Compound & Symmetry & System & Functional & Result \\
\hline
C7H8O2Te & P-1 & +0.75% uniaxial strain along [010] & HSE06+D3 & calculated min. direct gap 3.026 eV; E$_{strain}$ -0.054 meV/atom; uniaxial stress (+ tensile, − compressive) 0.194 GPa \\
Ga$_{3}$Bi & P4mm, tetragonal & - & r²SCAN & Ga 4s orbital occupancy per atom 1.2; centroid of the occupied Ga 4s PDOS (E$_{F}$ = 0) -5.59 eV; Ga 4p orbital occupancy per atom 1.9; Bi 6s orbital occupancy per atom 1.8; centroid of the occupied Bi 6s PDOS (E$_{F}$ = 0) -10.56 eV; Bi 6p orbital occupancy per atom 2.8 \\
Pt$_{8}$Cu$_{2}$Sn & C2/m, monoclinic & - & r²SCAN & principal component of the electric field gradient at the copper site -1.05 ×10²¹ V/m²; EFG asymmetry (Cu) 0.84; absolute value of the nuclear quadrupole coupling constant of copper 5.60 MHz; highest zero-field quadrupole resonance frequency of the Cu nuclei 3.11 MHz; principal component of the electric field gradient at the tin site 4.93 ×10²¹ V/m²; EFG asymmetry (Sn) 0.75 \\
YAg$_{3}$F$_{7}$ & Cm, monoclinic & - & r²SCAN & principal component of the electric field gradient at the yttrium site -2.17 ×10²¹ V/m²; EFG asymmetry (Y) 0.78 \\
Ti$_{4}$CoRh$_{3}$ & P4/mmm, tetragonal & - & r²SCAN & magnetic moment 0.09 μB per atom \\
EuGaSnH & P3m1, trigonal & - & r²SCAN & volume 20.9 Å3/atom \\
SrTa$_{2}$O$_{6}$ & P4/mmm, tetragonal & at 300 kelvin & r²SCAN & phonon frequency below which 50% of the heat is carried for a grain size of 100 nm 131 cm^-1; phonon frequency below which 90% of the heat is carried for a grain size of 100 nm 322 cm^-1 \\
Ag3UBr2Cl6 & C2/m & - & r²SCAN+U & ΔE$_{f}$ -1.16 eV atom⁻¹ \\